r2SCAN gives ZnGa4Al7 in P-3m1 a calculated band gap of 0.00 eV.

r2SCAN predicts that MgTi2CoIr2Ga2 in P-4m2 has a resistivity times mean free path along worst axis of 26.4 ×10⁻¹⁶ Ω m².